Simulation summary

V7Ru (space group Im-3m)
functional: GGA-PBEsol
unit cell volume (Z = 2): 206.3 Å³

HfVO4 (space group P-4m2, #115)
functional: SevenNet-0 (machine-learned potential)
unit cell volume (Z = 1): 62.56 Å³